First-principles data

Calculations on Ba2Sn3O8 (C2/m) with r2SCAN meta-GGA yield a heat capacity at constant volume (50 K) of 53 J/(mol K), a heat capacity at constant volume (100 K) of 117 J/(mol K), a heat capacity at constant volume (200 K) of 209 J/(mol K), a heat capacity at constant volume (298 K) of 259 J/(mol K), a heat capacity at constant volume (600 K) of 304 J/(mol K) and a heat capacity at constant volume (1000 K) of 317 J/(mol K).

With r2SCAN meta-GGA, we obtain for BaCuAl2 (Cmcm) an E_above_hull of 0.0 meV per atom, a cohesive energy per atom of 3.60 eV per atom, a total DOS at the Fermi energy of 0.47 per eV per atom, a bare linear specific-heat coefficient γb of 4.44 mJ/(mol K²) and a density ρ of 4.45 g/cc.

Calculations on Ti2Ru5GeB2 (P4/mbm) with r2SCAN meta-GGA yield an E_above_hull of 0.0 meV per atom, a cohesive energy per atom of 6.36 eV per atom, a total DOS at the Fermi energy of 0.44 per eV per atom, a bare linear specific-heat coefficient γb of 10.5 mJ/(mol K²) and a density ρ of 9.28 g/cc.

Calculations on LaRh2O6 (P-31m) with r2SCAN meta-GGA yield a heat capacity at constant volume (50 K) of 32.4 J/(mol K), a heat capacity at constant volume (100 K) of 72.0 J/(mol K), a heat capacity at constant volume (200 K) of 137.7 J/(mol K), a heat capacity at constant volume (298 K) of 173.7 J/(mol K), a heat capacity at constant volume (600 K) of 209.7 J/(mol K) and a heat capacity at constant volume (1000 K) of 218.7 J/(mol K).

With r2SCAN meta-GGA, we obtain for Ti2MoMn (P4/mmm) an E_above_hull of 28 meV per atom, a cohesive energy per atom of 4.65 eV per atom, a total DOS at the Fermi energy of 1.24 per eV per atom, a bare linear specific-heat coefficient γb of 11.64 mJ/(mol K²) and a density ρ of 6.53 g/cc.

Calculations on NiIrAs6 (C2/m) with r2SCAN meta-GGA yield an E_above_hull of 40 meV per atom, a cohesive energy per atom of 3.94 eV per atom, a total DOS at the Fermi energy of 0.38 per eV per atom, a bare linear specific-heat coefficient γb of 7.28 mJ/(mol K²), a density ρ of 7.75 g/cc and a formation energy with SOC of -0.310 eV per atom.

Calculations on Ge–As–S glass (14 at.% Ge, 26 at.% As and 60 at.% S) with r²SCAN+rVV10 (remark: a learned potential made the glass) yield a vibrational entropy S_vib at 300 K of 3.93 k_B per atom and a zero-point vibrational energy (ZPVE) of 39.3 meV per atom.

Calculations on SrInAs (Pnma) with r²SCAN+rVV10 yield a heat capacity at constant volume (50 K) of 35.7 J/(mol K), a heat capacity at constant volume (100 K) of 59.1 J/(mol K), a heat capacity at constant volume (200 K) of 70.2 J/(mol K), a heat capacity at constant volume (298 K) of 72.6 J/(mol K), a heat capacity at constant volume (600 K) of 74.4 J/(mol K) and a heat capacity at constant volume (1000 K) of 74.7 J/(mol K).